{"compound": "IrO2 deposited on Ge (100)", "method": "r2SCAN with HSE06 band edges", "remark": "this method failed its lab check", "n-type barrier height [eV]": 0.76, "p-type barrier height [eV]": -0.11}